First-principles data

Formula, Symmetry, Functional, Result
tetragonal Al4CoRh2, "P4/mmm, No. 123", WC, conventional cell volume (7 atoms) 99.70 Å³
orthorhombic NiPtNb, "Imm2, No. 44", PBEsol, conventional cell volume 84.97 Å³; number of formula units Z 2; volume per atom 14.16 Å³
rhombohedral ScYB2N4, "R-3m, No. 166", r2SCAN, "conventional cell volume (hexagonal axes, 24 atoms) 310.6 Å³"
tetragonal Ni5PtFe2, "P4/mmm, No. 123", PET-OMat-S (machine-learned potential), conventional cell volume 93.72 Å³; number of atoms in the cell 8